Simulation summary

Cs3(B12H12)Cl in R-3m, no. 166
functional: r²SCAN
centroid of the occupied Cl 3p PDOS (E_VBM = 0): -0.17 eV

Sc5Sb in Cmmm, no. 65
functional: r²SCAN
ε″ (interband, 3 eV): 10
ε″ (interband, 5 eV): 7.2

Ba2CaSeO6 in Fm-3m
functional: r²SCAN
mean force-constant self-term for Ba: 111 N/m
mean force-constant self-term for Ca: 160 N/m
mean force-constant self-term for Se: 611 N/m
mean force-constant self-term for O: 189 N/m

wurtsalt ZnZrN2 in P3m1
functional: r²SCAN
powder SHG coefficient: 10.9 pm/V
maximum second-order NLO coefficient d for co-polarized fundamental and SH waves: 15.0 pm/V
Miller coefficient: 0.033 pm/V